DFT results

- molybdenum sulfide selenide [P-6m2], S self-interstitial ($\mathrm{S_{i}}$), optimal growth conditions for forming the defect: r2SCAN+rVV10 with HSE06 band edges (remark: further charges may be stable) defect formation energy at the valence band maximum (q = 0) 3.43 eV, defect formation energy at the valence band maximum (q = -1) 5.02 eV, defect formation energy at the valence band maximum (q = -2) 6.08 eV
- Nd$_2$Ti$_2$O$_5$S$_2$ [I4/mmm], Zr atom occupying a Nd lattice site ($\mathrm{Zr_{Nd}}$), optimal growth conditions for forming the defect: r2SCAN with HSE06 band edges (remark: further charges may be stable) defect formation energy at the valence band maximum (q = +1) -1.32 eV
- Sr$_2$CaBN$_3$ [P4/mmm], H in an interstitial position ($\mathrm{H_{i}}$), optimal growth conditions for forming the defect: r2SCAN with HSE06 band edges (remark: further charges may be stable) defect formation energy at the valence band maximum (q = +1) -0.87 eV, defect formation energy at the valence band maximum (q = -1) 2.42 eV
- thorium nitride fluoride [R-3m], O atom occupying a N lattice site ($\mathrm{O_{N}}$), optimal growth conditions for forming the defect: r2SCAN with HSE06 band edges (remark: further charges may be stable) defect formation energy at the valence band maximum (q = +1) -2.49 eV
- BaP$_{10}$ [Cmc2$_1$], Si atom occupying a P lattice site ($\mathrm{Si_{P}}$), 4a (0, 0.41, 0.22), allowed μ$_i$ giving the lowest defect ΔH$_f$: r2SCAN with HSE06 band edges (remark: further charges may be stable) defect formation energy at the valence band maximum (q = +1) 0.59 eV, defect formation energy at the valence band maximum (q = 0) 1.29 eV, defect formation energy at the valence band maximum (q = -1) 2.23 eV
- SrCaP2 [P-62m], S on P's site, site 4h at 1/3 2/3 0.31, in the growth that favours it most: r2SCAN+rVV10 with HSE06 band edges defect formation energy at the valence band maximum (q = +1) 1.40 eV, defect formation energy at the valence band maximum (q = 0) 1.54 eV, defect formation energy at the valence band maximum (q = -1) 1.89 eV
- ordered CdTe$_{0.5}$Se$_{0.5}$ [I-42d], Se monovacancy ($\mathrm{V_{Se}}$), optimal growth conditions for forming the defect: r2SCAN+rVV10 with HSE06 band edges (remark: further charges may be stable) defect formation energy at the valence band maximum (q = +2) -0.02 eV, defect formation energy at the valence band maximum (q = +1) 1.16 eV, defect formation energy at the valence band maximum (q = 0) 1.57 eV
- AgMgAsO$_4$ [I-4], antisite Ag on the Mg sublattice ($\mathrm{Ag_{Mg}}$), at the chemical potentials of the host's decomposition phases: r2SCAN with HSE06 band edges (remark: further charges may be stable) defect formation energy at the valence band maximum (q = -1) 2.98 eV
- Rb$_2$In$_2$(Te$_4$O$_{10}$)(TeO$_3$)$_2$ [P-1], antisite In on the Rb sublattice ($\mathrm{In_{Rb}}$), optimal growth conditions for forming the defect: r2SCAN with HSE06 band edges (remark: further charges may be stable) defect formation energy at the valence band maximum (q = +2) -0.90 eV, defect formation energy at the valence band maximum (q = +1) 0.73 eV, defect formation energy at the valence band maximum (q = 0) 2.47 eV
- Sr$_2$(CN$_2$)Cl$_2$ [C2/m], Li atom occupying a Sr lattice site ($\mathrm{Li_{Sr}}$), optimal growth conditions for forming the defect: r2SCAN with HSE06 band edges (remark: further charges may be stable) defect formation energy at the valence band maximum (q = 0) 2.86 eV, defect formation energy at the valence band maximum (q = -1) 4.30 eV
- hafnium disulphide [R-3m], Nb atom occupying a Hf lattice site ($\mathrm{Nb_{Hf}}$), optimal growth conditions for forming the defect: r2SCAN+rVV10 with HSE06 band edges defect formation energy at the valence band maximum (q = +1) -0.21 eV, defect formation energy at the valence band maximum (q = 0) 0.74 eV, defect formation energy at the valence band maximum (q = -1) 2.38 eV
- Cs$_3$Y(PO$_4$)$_2$ [P2$_1$], N atom occupying an O lattice site ($\mathrm{N_{O}}$), 2a (0.48, 0.8, 0.21), allowed μ$_i$ giving the lowest defect ΔH$_f$: r2SCAN with HSE06 band edges defect formation energy at the valence band maximum (q = 0) 2.00 eV, defect formation energy at the valence band maximum (q = -1) 4.91 eV
- double perovskite Ba$_2$ZnMoO$_6$, antisite Zn on the Ba sublattice ($\mathrm{Zn_{Ba}}$), optimal growth conditions for forming the defect: r2SCAN with HSE06 band edges defect formation energy at the valence band maximum (q = +2) 1.30 eV, defect formation energy at the valence band maximum (q = +1) 1.94 eV, defect formation energy at the valence band maximum (q = 0) 2.89 eV, defect formation energy at the valence band maximum (q = -1) 6.55 eV, defect formation energy at the valence band maximum (q = -2) 10.35 eV
- Mg2Si2AsP3 [C2], Al on Si's site, in the growth that favours it most: r2SCAN with HSE06 band edges defect formation energy at the valence band maximum (q = +1) 2.11 eV, defect formation energy at the valence band maximum (q = 0) 1.64 eV, defect formation energy at the valence band maximum (q = -1) 1.69 eV
- powellite (calcium molybdate), O self-interstitial ($\mathrm{O_{i}}$), optimal growth conditions for forming the defect: r2SCAN with HSE06 band edges (remark: further charges may be stable) defect formation energy at the valence band maximum (q = +1) 1.62 eV, defect formation energy at the valence band maximum (q = 0) 2.79 eV, defect formation energy at the valence band maximum (q = -2) 8.94 eV
- strontium orthogermanate [P2$_1$/c], H in an interstitial position ($\mathrm{H_{i}}$), optimal growth conditions for forming the defect: r2SCAN with HSE06 band edges defect formation energy at the valence band maximum (q = +1) -2.23 eV, defect formation energy at the valence band maximum (q = -1) 5.71 eV
- TiSn$_3$O$_8$ [Immm], Ti monovacancy ($\mathrm{V_{Ti}}$), optimal growth conditions for forming the defect: r2SCAN with HSE06 band edges (remark: further charges may be stable) defect formation energy at the valence band maximum (q = +2) 6.85 eV, defect formation energy at the valence band maximum (q = +1) 7.28 eV, defect formation energy at the valence band maximum (q = 0) 8.50 eV, defect formation energy at the valence band maximum (q = -1) 10.50 eV, defect formation energy at the valence band maximum (q = -2) 12.19 eV, defect formation energy at the valence band maximum (q = -3) 13.71 eV
- BaLu$_2$O$_4$ [Pnma], antisite Lu on the Ba sublattice ($\mathrm{Lu_{Ba}}$), optimal growth conditions for forming the defect: r2SCAN with HSE06 band edges (remark: further charges may be stable) defect formation energy at the valence band maximum (q = +1) -2.44 eV
- La$_2$GaN$_3$ [C2/c], C atom occupying a N lattice site ($\mathrm{C_{N}}$), Wyckoff position 4e at (0, 0.99, 0.25), chemical potentials fixed by the host's decomposition products: r2SCAN with HSE06 band edges defect formation energy at the valence band maximum (q = +3) -0.15 eV, defect formation energy at the valence band maximum (q = +2) 0.90 eV, defect formation energy at the valence band maximum (q = +1) 1.79 eV, defect formation energy at the valence band maximum (q = 0) 2.39 eV, defect formation energy at the valence band maximum (q = -1) 3.43 eV
- BaBi$_2$B$_4$O$_{10}$ [P2$_1$/c], Bi monovacancy ($\mathrm{V_{Bi}}$), 4e site at (0.27, 0.65, 0.63), most favorable growth conditions for the defect: r2SCAN with HSE06 band edges defect formation energy at the valence band maximum (q = +3) 3.26 eV, defect formation energy at the valence band maximum (q = +2) 3.03 eV, defect formation energy at the valence band maximum (q = +1) 3.71 eV, defect formation energy at the valence band maximum (q = 0) 5.25 eV, defect formation energy at the valence band maximum (q = -1) 6.28 eV, defect formation energy at the valence band maximum (q = -2) 7.11 eV
- tetragonal sodium tetrahydroborate [P4$_2$/nmc], Si atom occupying a B lattice site ($\mathrm{Si_{B}}$), at the chemical potentials of the host's decomposition phases: r2SCAN with HSE06 band edges defect formation energy at the valence band maximum (q = +1) -2.12 eV, defect formation energy at the valence band maximum (q = 0) 3.03 eV, defect formation energy at the valence band maximum (q = -1) 8.18 eV
- Sn$_2$TeSe$_6$ [C2/m], antisite Te on the Sn sublattice ($\mathrm{Te_{Sn}}$), optimal growth conditions for forming the defect: r2SCAN+rVV10 with HSE06 band edges (remark: further charges may be stable) defect formation energy at the valence band maximum (q = 0) 0.03 eV
- Sr$_2$BiScO$_6$ [P2$_1$/c], N atom occupying an O lattice site ($\mathrm{N_{O}}$), 4e site at (0.33, 0.21, 0.04), most favorable growth conditions for the defect: r2SCAN with HSE06 band edges defect formation energy at the valence band maximum (q = +3) -0.16 eV, defect formation energy at the valence band maximum (q = +2) 0.94 eV, defect formation energy at the valence band maximum (q = 0) 4.68 eV, defect formation energy at the valence band maximum (q = -1) 6.94 eV
- Sr3GeO [Pnma], interstitial O, in the growth that favours it most: r2SCAN+rVV10 with HSE06 band edges (remark: further charges may be stable) defect formation energy at the valence band maximum (q = 0) 1.38 eV, defect formation energy at the valence band maximum (q = -1) 2.33 eV, defect formation energy at the valence band maximum (q = -2) 3.08 eV